Ni2AuAgIn4 in P2/m, no. 10 by WC => cell volume V 154.9 Å³, number of atoms in the cell 8
InAlGe2O7 in C2/m, no. 12 by MACE-MPA-0 (machine-learned potential) => unit cell volume 526.5 Å³, number of formula units Z 4
ZnAlCrO4 in Imma, no. 74 by r2SCAN+U => volume of the unit cell (Z = 4) 276.4 Å³
A15 V3Ge in Pm-3n by DFT-PBEsol => volume of the conventional unit cell (8 atoms) 104.3 Å³
K4Sc3SbS8 in C2/m, no. 12 by r2SCAN+rVV10 => cell volume (Z = 2) 748.8 Å³, volume per atom 23.40 Å³
LiYF4 in P4/nbm, no. 125 by DFT-r2SCAN => cell volume (Z = 2) 140.6 Å³
Ag3OsBr6Cl2 in C2/m, no. 12 by r2SCAN+rVV10 => unit cell volume (Z = 2) 631.2 Å³
Sc2CSe in P63/mmc, no. 194 by DFT-r2SCAN => cell volume 131.0 Å³, number of formula units Z 2
Ba3Au in P63/mcm, no. 193 by DFT-r2SCAN => cell volume (Z = 2) 436.6 Å³
YPtGaO5 in Pbam, no. 55 by r2SCAN+U => unit cell volume (32 atoms) 369.9 Å³
C5H9N5S in P21/c, no. 14 by r2SCAN+rVV10 => unit-cell volume 700.8 Å³, number of atoms in the cell 80
BaH4O2Br2 in C2/m, no. 12 by DFT-PBEsol => cell volume V (18 atoms) 421.6 Å³